Calculations on Au6AgLa2 (P-3m1) with r2SCAN yield an ε_2 at 3 eV excluding the intraband (Drude) term of 7.5 and an ε_2 at 5 eV excluding the intraband (Drude) term of 9.0.
Calculations on N on O's site next to a vacancy of La in rhombohedral LaAlO3 (R-3c) with HSE06 yield a pair binding energy for N_O³⁺ + V_La⁰ → (N_O-V_La)³⁺ (energy released on pairing) of 4.12 eV, a pair binding energy for N_O³⁺ + V_La⁻ → (N_O-V_La)²⁺ (energy released on pairing) of 4.39 eV, a pair binding energy for N_O³⁺ + V_La²⁻ → (N_O-V_La)⁺ (energy released on pairing) of 3.62 eV, a pair binding energy for N_O⁰ + V_La³⁻ → (N_O-V_La)³⁻ (energy released on pairing) of 0.27 eV and a pair binding energy for N_O⁻ + V_La³⁻ → (N_O-V_La)⁴⁻ (energy released on pairing) of -0.50 eV.